Calculated properties

Crystal	Space group	Case	Functional	Remark	Result
rubidium tetrabromoaurate	No. 14	n-type carriers	r²SCAN + SOC	The undoped crystal's own electrons and holes change the coefficient by 10 μV/K or more up to 10¹⁸ per cm³ at 900 K, and the second set's often at heavier doping and lower temperature too. Those values hang on the gap, and on giving electrons and holes the same relaxation time. r2SCAN usually makes a gap too narrow	Seebeck coefficient at 300 K and a carrier concentration of 1e+18 cm⁻³ -718 uV/K; Seebeck coefficient at 300 K and a carrier concentration of 1e+19 cm⁻³ -519 uV/K; Seebeck coefficient at 300 K and a carrier concentration of 1e+20 cm⁻³ -320 uV/K; Seebeck coefficient at 300 K and a carrier concentration of 1e+21 cm⁻³ -115 uV/K
Ag₃TaTe₄	No. 215	valence-band holes	r²SCAN + SOC	-	Seebeck coefficient at 300 K and a carrier concentration of 1e+18 cm⁻³ 475 uV/K; Seebeck coefficient at 300 K and a carrier concentration of 1e+19 cm⁻³ 280 uV/K; Seebeck coefficient at 300 K and a carrier concentration of 1e+20 cm⁻³ 118 uV/K; Seebeck coefficient at 300 K and a carrier concentration of 1e+21 cm⁻³ 43 uV/K
AgC5O3NH4S	C2	electrons	r²SCAN + SOC	-	Seebeck coefficient at 300 K and a carrier concentration of 1e+18 cm⁻³ -726 uV/K; Seebeck coefficient at 300 K and a carrier concentration of 1e+19 cm⁻³ -527 uV/K; Seebeck coefficient at 300 K and a carrier concentration of 1e+20 cm⁻³ -328 uV/K; Seebeck coefficient at 300 K and a carrier concentration of 1e+21 cm⁻³ -130 uV/K
SrGa4O7	C2/c	electrons	r²SCAN + SOC	-	Seebeck coefficient at 300 K and a carrier concentration of 1e+18 cm⁻³ -366 uV/K; Seebeck coefficient at 300 K and a carrier concentration of 1e+19 cm⁻³ -179 uV/K; Seebeck coefficient at 300 K and a carrier concentration of 1e+20 cm⁻³ -52 uV/K
Ba₆Te₂Se₃S	No. 12	valence-band holes	HSE06 + SOC	-	Seebeck coefficient at 300 K and a carrier concentration of 1e+18 cm⁻³ 448 uV/K; Seebeck coefficient at 300 K and a carrier concentration of 1e+19 cm⁻³ 259 uV/K; Seebeck coefficient at 300 K and a carrier concentration of 1e+20 cm⁻³ 115 uV/K; Seebeck coefficient at 300 K and a carrier concentration of 1e+21 cm⁻³ 40 uV/K
GaSnO(BO₃)	No. 62	valence-band holes	r²SCAN + SOC	-	Seebeck coefficient at 300 K and a carrier concentration of 1e+18 cm⁻³ 584 uV/K; Seebeck coefficient at 300 K and a carrier concentration of 1e+19 cm⁻³ 386 uV/K; Seebeck coefficient at 300 K and a carrier concentration of 1e+20 cm⁻³ 196 uV/K; Seebeck coefficient at 300 K and a carrier concentration of 1e+21 cm⁻³ 55 uV/K
SrGaGeH	No. 156	valence-band holes	HSE06 + SOC	-	Seebeck coefficient at 300 K and a carrier concentration of 1e+18 cm⁻³ 369 uV/K; Seebeck coefficient at 300 K and a carrier concentration of 1e+19 cm⁻³ 198 uV/K; Seebeck coefficient at 300 K and a carrier concentration of 1e+20 cm⁻³ 79 uV/K; Seebeck coefficient at 300 K and a carrier concentration of 1e+21 cm⁻³ 31 uV/K
Ba₃Ag₂Te₄	No. 12	n-type carriers	r²SCAN + SOC	-	Seebeck coefficient at 300 K and a carrier concentration of 1e+18 cm⁻³ -454 uV/K; Seebeck coefficient at 300 K and a carrier concentration of 1e+19 cm⁻³ -262 uV/K; Seebeck coefficient at 300 K and a carrier concentration of 1e+20 cm⁻³ -107 uV/K; Seebeck coefficient at 300 K and a carrier concentration of 1e+21 cm⁻³ -25 uV/K
K₃Cu₃As₂	No. 166	valence-band holes	r²SCAN + SOC	The undoped crystal's own electrons and holes change the coefficient by 10 μV/K or more up to 10¹⁸ per cm³ at 900 K, and the second set's often at heavier doping and lower temperature too. Those values hang on the gap, and on giving electrons and holes the same relaxation time. r2SCAN usually makes a gap too narrow. HSE06 gives these bands a gap of 2.04 eV	Seebeck coefficient at 300 K and a carrier concentration of 1e+18 cm⁻³ 576 uV/K; Seebeck coefficient at 300 K and a carrier concentration of 1e+19 cm⁻³ 382 uV/K; Seebeck coefficient at 300 K and a carrier concentration of 1e+20 cm⁻³ 213 uV/K; Seebeck coefficient at 300 K and a carrier concentration of 1e+21 cm⁻³ 112 uV/K
α-Bi2O3	P21/c	electrons	HSE06 + SOC	-	Seebeck coefficient at 300 K and a carrier concentration of 1e+18 cm⁻³ -523 uV/K; Seebeck coefficient at 300 K and a carrier concentration of 1e+19 cm⁻³ -329 uV/K; Seebeck coefficient at 300 K and a carrier concentration of 1e+20 cm⁻³ -162 uV/K; Seebeck coefficient at 300 K and a carrier concentration of 1e+21 cm⁻³ -59 uV/K
Ag₅VO₄F₂	No. 38	valence-band holes	r²SCAN + SOC	The undoped crystal's own electrons and holes change the coefficient by 10 μV/K or more up to 10¹⁹ per cm³ at 900 K, and the second set's often at heavier doping and lower temperature too. Those values hang on the gap, and on giving electrons and holes the same relaxation time. r2SCAN usually makes a gap too narrow. HSE06 gives these bands a gap of 1.97 eV	Seebeck coefficient at 300 K and a carrier concentration of 1e+18 cm⁻³ 685 uV/K; Seebeck coefficient at 300 K and a carrier concentration of 1e+19 cm⁻³ 486 uV/K; Seebeck coefficient at 300 K and a carrier concentration of 1e+20 cm⁻³ 288 uV/K; Seebeck coefficient at 300 K and a carrier concentration of 1e+21 cm⁻³ 96 uV/K
Ba₃P₆O₆N₈	No. 147	valence-band holes	r²SCAN + SOC	-	Seebeck coefficient at 300 K and a carrier concentration of 1e+18 cm⁻³ 602 uV/K; Seebeck coefficient at 300 K and a carrier concentration of 1e+19 cm⁻³ 404 uV/K; Seebeck coefficient at 300 K and a carrier concentration of 1e+20 cm⁻³ 206 uV/K; Seebeck coefficient at 300 K and a carrier concentration of 1e+21 cm⁻³ 41 uV/K
MgAl2S4	Pnma	electrons	HSE06 + SOC	-	Seebeck coefficient at 300 K and a carrier concentration of 1e+18 cm⁻³ -513 uV/K; Seebeck coefficient at 300 K and a carrier concentration of 1e+19 cm⁻³ -317 uV/K; Seebeck coefficient at 300 K and a carrier concentration of 1e+20 cm⁻³ -137 uV/K
Sr₂Mg₃H₁₀	No. 12	n-type carriers	HSE06 + SOC	-	Seebeck coefficient at 300 K and a carrier concentration of 1e+18 cm⁻³ -513 uV/K; Seebeck coefficient at 300 K and a carrier concentration of 1e+19 cm⁻³ -317 uV/K; Seebeck coefficient at 300 K and a carrier concentration of 1e+20 cm⁻³ -132 uV/K; Seebeck coefficient at 300 K and a carrier concentration of 1e+21 cm⁻³ -35 uV/K
zinc blende silicon carbide	-	valence-band holes	HSE06 + SOC	-	Seebeck coefficient at 300 K and a carrier concentration of 1e+18 cm⁻³ 634 uV/K; Seebeck coefficient at 300 K and a carrier concentration of 1e+19 cm⁻³ 436 uV/K; Seebeck coefficient at 300 K and a carrier concentration of 1e+20 cm⁻³ 241 uV/K; Seebeck coefficient at 300 K and a carrier concentration of 1e+21 cm⁻³ 76 uV/K
Fe₃Al₂Si₄	No. 63	valence-band holes	r²SCAN + SOC	The undoped crystal's own electrons and holes change the coefficient by 10 μV/K or more up to 10²¹ per cm³ at 300 K, up to 10²¹ at 600 K and up to 10²¹ at 900 K, and the second set's often at heavier doping and lower temperature too. Those values hang on the overlap, and on giving electrons and holes the same relaxation time	Seebeck coefficient at 300 K and a carrier concentration of 1e+18 cm⁻³ 0 uV/K; Seebeck coefficient at 300 K and a carrier concentration of 1e+19 cm⁻³ 0 uV/K; Seebeck coefficient at 300 K and a carrier concentration of 1e+20 cm⁻³ 0 uV/K; Seebeck coefficient at 300 K and a carrier concentration of 1e+21 cm⁻³ 0 uV/K
SrPtO₃	No. 63	n-type carriers	HSE06 + SOC	-	Seebeck coefficient at 300 K and a carrier concentration of 1e+18 cm⁻³ -707 uV/K; Seebeck coefficient at 300 K and a carrier concentration of 1e+19 cm⁻³ -509 uV/K; Seebeck coefficient at 300 K and a carrier concentration of 1e+20 cm⁻³ -314 uV/K; Seebeck coefficient at 300 K and a carrier concentration of 1e+21 cm⁻³ -139 uV/K
Cd₃O₂S	No. 9	n-type carriers	r²SCAN + SOC	The undoped crystal's own electrons and holes change the coefficient by 10 μV/K or more up to 10¹⁸ per cm³ at 600 K and up to 10¹⁸ at 900 K, and the second set's often at heavier doping and lower temperature too. Those values hang on the gap, and on giving electrons and holes the same relaxation time. r2SCAN usually makes a gap too narrow. HSE06 gives these bands a gap of 1.14 eV	Seebeck coefficient at 300 K and a carrier concentration of 1e+18 cm⁻³ -198 uV/K; Seebeck coefficient at 300 K and a carrier concentration of 1e+19 cm⁻³ -69 uV/K; Seebeck coefficient at 300 K and a carrier concentration of 1e+20 cm⁻³ -24 uV/K
NaSCN	Pnma	electrons	r²SCAN + SOC	-	Seebeck coefficient at 300 K and a carrier concentration of 1e+18 cm⁻³ -652 uV/K; Seebeck coefficient at 300 K and a carrier concentration of 1e+19 cm⁻³ -455 uV/K; Seebeck coefficient at 300 K and a carrier concentration of 1e+20 cm⁻³ -263 uV/K; Seebeck coefficient at 300 K and a carrier concentration of 1e+21 cm⁻³ -104 uV/K
hexagonal YGaO₃	No. 185	valence-band holes	r²SCAN + SOC	-	Seebeck coefficient at 300 K and a carrier concentration of 1e+18 cm⁻³ 795 uV/K; Seebeck coefficient at 300 K and a carrier concentration of 1e+19 cm⁻³ 596 uV/K; Seebeck coefficient at 300 K and a carrier concentration of 1e+20 cm⁻³ 399 uV/K; Seebeck coefficient at 300 K and a carrier concentration of 1e+21 cm⁻³ 206 uV/K
La₂N₂S	No. 15	valence-band holes	r²SCAN + SOC	The undoped crystal's own electrons and holes change the coefficient by 10 μV/K or more up to 10¹⁹ per cm³ at 900 K, and the second set's often at heavier doping and lower temperature too. Those values hang on the gap, and on giving electrons and holes the same relaxation time. r2SCAN usually makes a gap too narrow. HSE06 gives these bands a gap of 1.26 eV	Seebeck coefficient at 300 K and a carrier concentration of 1e+18 cm⁻³ 619 uV/K; Seebeck coefficient at 300 K and a carrier concentration of 1e+19 cm⁻³ 421 uV/K; Seebeck coefficient at 300 K and a carrier concentration of 1e+20 cm⁻³ 230 uV/K; Seebeck coefficient at 300 K and a carrier concentration of 1e+21 cm⁻³ 65 uV/K
Pb₂AuI₇	No. 2	valence-band holes	HSE06 + SOC	-	Seebeck coefficient at 300 K and a carrier concentration of 1e+18 cm⁻³ 605 uV/K; Seebeck coefficient at 300 K and a carrier concentration of 1e+19 cm⁻³ 407 uV/K; Seebeck coefficient at 300 K and a carrier concentration of 1e+20 cm⁻³ 215 uV/K; Seebeck coefficient at 300 K and a carrier concentration of 1e+21 cm⁻³ 79 uV/K
NdOBr	P4/nmm	electrons	HSE06	-	Seebeck coefficient at 300 K and a carrier concentration of 1e+18 cm⁻³ -473 uV/K; Seebeck coefficient at 300 K and a carrier concentration of 1e+19 cm⁻³ -282 uV/K; Seebeck coefficient at 300 K and a carrier concentration of 1e+20 cm⁻³ -160 uV/K; Seebeck coefficient at 300 K and a carrier concentration of 1e+21 cm⁻³ -117 uV/K
YTa₃O₉	No. 11	n-type carriers	r²SCAN + SOC	-	Seebeck coefficient at 300 K and a carrier concentration of 1e+18 cm⁻³ -568 uV/K; Seebeck coefficient at 300 K and a carrier concentration of 1e+19 cm⁻³ -372 uV/K; Seebeck coefficient at 300 K and a carrier concentration of 1e+20 cm⁻³ -198 uV/K; Seebeck coefficient at 300 K and a carrier concentration of 1e+21 cm⁻³ -66 uV/K